DFT results

r2SCAN gives Ca2B2O5 (#14) a hole mass along the b-axis of 1.4 m₀ and a hole mass mh at 9 degrees from [10−1] of 12 m₀.

r2SCAN predicts that Cs3TaF8 (#186) has an effective hole mass along the crystallographic c axis of 4.7 m₀.

r2SCAN+rVV10 gives C4H4O4Br2 (#15) an effective hole mass along a direction 3° from the a axis of 2.0 m₀, a m* of holes at 3° from the normal to (001) of 6.4 m₀ and a hole mass along the b-axis of 15 m₀.

r2SCAN+rVV10 predicts that Li4TmY3Te8 (R-3m) has a mh* (ab plane) of 0.87 m₀ and an effective hole mass along the crystallographic c axis of 0.35 m₀.

r2SCAN+rVV10 predicts that Sr5P3H (#193) has a mh* (ab plane) of 0.46 m₀ and an effective hole mass along the crystallographic c axis of 0.20 m₀.

r2SCAN+U predicts that Rb2NiPd3F12 (#5) has a hole mass along the b-axis of 1.1 m₀ and a m* of holes at 9° from the normal to (001) of 17 m₀.

r2SCAN+U predicts that Cs2LiCr3F12 (#166) has a mh* (ab plane) of 12 m₀ and an effective hole mass along the crystallographic c axis of 45 m₀.

r2SCAN+rVV10 gives Cs2CeAcS4 (#10) a hole mass along the b-axis of 33 m₀.

r2SCAN gives triclinic Ca5(AsO4)3F apatite a hole mass mh at 20 degrees from [110] of 15 m₀, a hole mass mh at 7 degrees from [1−1−1] of 22 m₀ and a hole mass mh at 16 degrees from [1−11] of 41 m₀.

r2SCAN predicts that Mg2GaSbN4 (#31) has a hole effective mass along a of 0.75 m₀, an effective hole mass along the crystallographic c axis of 3.4 m₀ and a hole mass along the b-axis of 8.8 m₀.

r2SCAN+rVV10 predicts that CuC10N2H8I2Cl2 (#2) has a mh* (18° from b) of 38 m₀.

r2SCAN+rVV10 predicts that Na3Sr2NbSe6 (#12) has a m* of holes at 6° from the normal to (001) of 0.43 m₀, an effective hole mass along a direction 6° from the a axis of 2.0 m₀ and a hole mass along the b-axis of 2.3 m₀.

r2SCAN+U predicts that NaTaVO5 (#15) has a hole mass mh at 4 degrees from [101] of 6.9 m₀ and a hole mass along the b-axis of 35 m₀.

r2SCAN+rVV10 predicts that Rb5TlCl6 (#12) has a hole mass mh at 6 degrees from [10−1] of 4.3 m₀, a hole mass mh at 6 degrees from [101] of 7.8 m₀ and a hole mass along the b-axis of 46 m₀.